According to non-SCC DFTB (tight binding), silicon dioxide (SiO$_2$) in Pna2$_1$ has a unit cell volume of 167.2 Å³ and a number of formula units Z of 4.
At the r2SCANh level, Au$_2$V in Cmcm shows a unit cell volume of 201.5 Å³ and a number of formula units Z of 4.
According to r2SCAN+rVV10, SbICl$_2$ in P2$_1$/m has a unit cell volume (8 atoms) of 259.4 Å³ and a volume per atom of 32.43 Å³.
At the r2SCAN level, copper chromium disulfide (CuCrS$_2$) in R3m shows a unit cell volume (hexagonal axes) of 196.0 Å³ and a number of formula units Z of 3.
At the r2SCAN level, hexagonal close-packed aluminum shows a unit cell volume (2 atoms) of 32.04 Å³.
At the r2SCAN+rVV10 level, RuV$_3$CN$_3$ in P3m1 shows a unit cell volume (8 atoms) of 71.81 Å³ and a volume per atom of 8.976 Å³.
At the PBE level, LuCo2P in Cmcm shows a unit cell volume (16 atoms) of 227.7 Å³.
At the PBEsol level, SrAs$_2$O$_6$ in P$\bar{3}$1m shows a unit cell volume of 113.1 Å³ and a number of formula units Z of 1.
At the r2SCAN level, Ga$_3$Y$_5$ in P4/ncc shows a unit cell volume of 828.2 Å³, a number of formula units Z of 4 and a volume per atom of 25.88 Å³.
According to PET-OMat-S (machine-learned potential), Al$_{10}$TiW in P312 has a unit cell volume of 189.4 Å³, a number of atoms in the cell of 12 and a volume per atom of 15.78 Å³.
At the r2SCAN level, RbTaO$_4$H$_2$ in Pmn2$_1$ shows a unit cell volume (Z = 6) of 586.6 Å³.
At the r2SCAN level, Ni$_2$Fe$_5$ in I4/mmm shows a unit cell volume (14 atoms) of 160.4 Å³.
According to RPBE, NiW$_2$ in I4/mmm has a unit cell volume of 88.19 Å³ and a number of atoms in the cell of 6.
At the r2SCAN level, CdClF in R$\bar{3}$m shows a unit cell volume (hexagonal axes) of 345.6 Å³, a number of atoms in the cell of 18 and a volume per atom of 19.20 Å³.
At the r2SCAN level, AlCu$_2$Ti in Fm$\bar{3}$m shows a unit cell volume (Z = 4) of 214.3 Å³.
According to r2SCAN, Hg$_2$Ta$_3$Sc$_2$C$_4$ in R$\bar{3}$m has a unit cell volume (hexagonal axes) of 467.6 Å³ and a number of formula units Z of 3.
At the BEEF-vdW level, PtNi$_3$O$_8$ in P$\bar{3}$m1 shows a unit cell volume of 138.1 Å³ and a number of formula units Z of 1.
At the PET-MAD-S 1.6 (machine-learned potential) level, Ga7P6As in Cm shows a unit cell volume (28 atoms) of 575.7 Å³ and a volume per atom of 20.56 Å³.
At the PBEsol level, HfSi3 in Cmcm shows a unit cell volume (16 atoms) of 253.6 Å³ and a volume per atom of 15.85 Å³.
According to r2SCAN+D4, IBrCl$_2$ in P$\bar{1}$ has a unit cell volume (8 atoms) of 264.1 Å³ and a volume per atom of 33.01 Å³.
According to optB86b-vdW, ruthenium metal (Ru) has a unit cell volume (2 atoms) of 26.97 Å³.
According to LDA, cubic STO in Pm$\bar{3}$m has a unit cell volume of 57.70 Å³ and a number of formula units Z of 1.
At the r2SCAN level, HgNiPt$_4$ in P4/mmm shows a unit cell volume of 91.69 Å³, a number of formula units Z of 1 and a volume per atom of 15.28 Å³.
According to PBEsol, HgZn$_2$Au$_6$Pt$_3$ in Cmm2 has a unit cell volume of 387.8 Å³ and a number of formula units Z of 2.